Calculated properties

r²SCAN run on Mg-Ag-Sn compound MgAg₁₄Sn (P4/mmm, No. 123) finished: ε_2 at 3 eV excluding the intraband (Drude) term = 4.2, ε_2 at 5 eV excluding the intraband (Drude) term = 3.5
r²SCAN run on zirconium tantalum carbide ZrTaC₂ (P4/mmm, No. 123) finished: absorption cross section per particle volume (C_abs/V) for a small sphere immersed in water, 400 to 700 nm = 14 μm²/μm³, absorption cross section per particle volume (C_abs/V) for a small sphere immersed in water, 700 to 1350 nm = 13 μm²/μm³
r²SCAN run on cerium phosphide CeP₅ (P2₁/m, No. 11) finished: E_f = -0.65 eV/atom
HSE run on Al₅₀N₅₀ glass, vanadium substitutional on Al, site-to-site average (remark: this method failed its lab check in oxides; a learned potential made the glass) finished: effective electron–electron correlation energy U (charge state +1) = 0.97 eV, effective electron–electron correlation energy U (charge state 0) = 1.82 eV
r²SCAN run on CaPr2ErZn2 (P4/mmm) finished: E_f = -0.23 eV/atom
HSE run on SnVO4 (Cmmm) finished: volume = 10.8 Å3/atom
r²SCAN run on Ti-In compound TiIn₂ (P4/mmm, No. 123) finished: In quadrupolar coupling constant C_Q (absolute value) = 185 MHz, max. NQR freq. (In) = 30.8 MHz
optPBE-vdW run on TiAu4 (I4/m), +1% biaxial strain in the (001) plane finished: E_strain = 0.685 meV/atom, mean in-plane normal stress in the tension-positive convention = 0.679 GPa